Calculated properties

LDA gives Bi1 C2 Ga1 Sc6 (#123) a cell volume V (10 atoms) of 172.9 Å³.
PBEsol predicts that Mo1 Zr5 (#12) has a volume of the conventional unit cell of 250.1 Å³ and a number of formula units Z of 2.